rhombohedral Al2Zr5C3 [R-3m] | PBEsol (remark: doubtful) | density of states within about 0.2 eV of the Fermi level 0.292 states/eV per atom
cubic SrBa [Fd-3m], (111) slab, 11.0-Å-thick slab | r2SCAN | density of states within about 0.2 eV of the Fermi level 1.627 states/eV per atom
orthorhombic CoFePBr [Pmm2] | LDA | density of states within about 0.2 eV of the Fermi level 0.675 states/eV per atom | mean Fermi velocity 2.275 10⁵ m/s
orthorhombic GaAlCr5Mo [Pmm2], under biaxial strain of -1.2% in the (001) plane | GAM | density of states within about 0.2 eV of the Fermi level 0.684 states/eV per atom
trigonal Pt2TiSe4Te2 [P-3m1] | r²SCAN+D3(BJ) | density of states within about 0.2 eV of the Fermi level 0.296 states/eV per atom | spin polarisation near the Fermi level 63.61 % | largest spin moment on one atom 0.273 μB
monoclinic Mo2WTe6 [C2/m], under biaxial strain of +2.4% in the (001) plane | rVV10 (remark: doubtful: the average over energy may be far from the value at the Fermi level itself, and can even change the other way) | density of states within about 0.2 eV of the Fermi level 0.587 states/eV per atom
PtZnAg2 [P-6m2], on the lattice of PtAuAg2 | SOGGA | density of states within about 0.2 eV of the Fermi level 0.366 states/eV per atom | Drude plasma energy (mean over directions) 6.879 eV | Drude plasma energy (in the basal plane) 7.528 eV | Drude plasma energy (along c) 5.351 eV | resistivity times mean free path, ρλ (mean over directions) 9.692 10⁻¹⁶ Ω m² | resistivity times mean free path, ρλ (in the basal plane) 8.111 10⁻¹⁶ Ω m²
orthorhombic GaY [Cmcm] | BEEF-vdW | density of states within about 0.2 eV of the Fermi level 0.874 states/eV per atom | mean Fermi velocity 2.995 10⁵ m/s
PdNi2Ga [P4/mmm], +1.6% biaxial strain in the (110) plane | AM05 | density of states within about 0.2 eV of the Fermi level 0.971 states/eV per atom | mean Fermi velocity 2.447 10⁵ m/s | spin polarisation near the Fermi level -42.38 % | largest spin moment on one atom 0.337 μB | energy relative to the unstrained cell 6.080 meV/atom | mean in-plane stress, positive in tension 5.261 GPa
monoclinic PbHgCu2SeTe3 [Cm], at the lattice parameters of Cu2HgGeSeTe3 | rev-vdW-DF2 | density of states within about 0.2 eV of the Fermi level 0.200 states/eV per atom
tetragonal Pt8Ge [I4/mmm], (100) slab, 16.5-Å-thick slab | r²SCAN+SOC | density of states within about 0.2 eV of the Fermi level 0.993 states/eV per atom
orthorhombic SnY [Cmcm] | LDA | density of states within about 0.2 eV of the Fermi level 0.542 states/eV per atom | mean Fermi velocity 4.647 10⁵ m/s
tetragonal AuPdSrSi2 [I-4m2] | GAM | density of states within about 0.2 eV of the Fermi level 0.424 states/eV per atom
trigonal In3CuAg4 [P3m1] | PBEsol | density of states within about 0.2 eV of the Fermi level 0.309 states/eV per atom
cubic IrFe3N [Pm-3m] | r²SCAN+SOC | density of states within about 0.2 eV of the Fermi level 0.711 states/eV per atom | largest spin moment on one atom 2.754 μB | largest orbital moment on one atom, in size 0.136 μB
SnPbGe2 [Pmc21] | AM05+SOC | density of states within about 0.2 eV of the Fermi level 0.090 states/eV per atom